Simulation summary

EAM (force field) run on B11 ZrAg (P4/nmm) (remark: doubtful: it relaxed to a cell whose proportions differ from the given one's by over 8%) finished: volume of the unit cell (4 atoms) = 81.40 Å³
SevenNet-l3i5 (machine-learned potential) run on anti-K2NiF4-type Ca₄Sb₂O finished: unit cell volume = 363.1 Å³, number of formula units Z = 2
DFT-PBEsol run on Ge₃SiO₈ (C2/m) finished: volume of the unit cell = 216.4 Å³, number of formula units Z = 2
DFT-PBEsol run on NbNi3 (P63/mmc) finished: cell volume = 95.12 Å³, number of atoms in the cell = 8
DFT-r2SCAN run on Ni₅RuPt₆ (Immm) finished: cell volume V = 321.6 Å³, number of formula units Z = 2, volume per atom = 13.40 Å³
DFT-r2SCAN run on Sr₄Bi₂S (I4/mmm) finished: unit cell volume (14 atoms) = 532.1 Å³
DFT-PBEsol run on VZrCSi (P4/mmm) finished: cell volume V (4 atoms) = 54.65 Å³
DFT-PBEsol run on TlRbLi2TeSe (Pm) finished: unit cell volume (Z = 4) = 655.6 Å³
DFT-PBEsol run on IrCu₂Al (I4/mmm) finished: unit cell volume (8 atoms) = 101.4 Å³
PET-OMat-S (machine-learned potential) run on Ru₂PtNiSi₄ (Amm2) finished: cell volume V (16 atoms) = 212.6 Å³
r²SCAN+rVV10 run on Rh₂ZrS₅ (P3) finished: cell volume = 1342 Å³, number of atoms in the cell = 72
PET-OMat-S (machine-learned potential) run on Cd₅Y (Cmmm) finished: unit cell volume = 283.9 Å³, number of atoms in the cell = 12, volume per atom = 23.66 Å³